DFT results

r2SCAN+U predicts that VP2O7 (space group P-1) has a bulk over shear modulus of 1.09, a longitudinal sound speed of 5.76 km/s, a transverse sound speed of 3.70 km/s, a mean sound speed of 4.06 km/s, a Debye temperature of 521 K and a minimum lattice thermal conductivity of 1.4 W/(m K).
DFT-r2SCAN gives MnRhVSe4 (space group P1) a theoretical band gap of 0.24 eV.
DFT-r2SCAN predicts that TiTaNiPd (space group P4mm) (remark: metallic, and in good metals electrons carry most of the heat) has a bulk over shear modulus of 2.39, a longitudinal sound speed of 5.19 km/s, a transverse sound speed of 2.69 km/s, a mean sound speed of 3.01 km/s, a Debye temperature of 364 K and a minimum lattice thermal conductivity of 0.97 W/(m K).
DFT-r2SCAN predicts that C15 CaAl2 (space group Fd-3m) has an elastic constant (C11) of 123 GPa, an elastic constant (C12) of 29.7 GPa and an elastic constant (C44) of 44.6 GPa. As measured, it has a C11 of 97 GPa.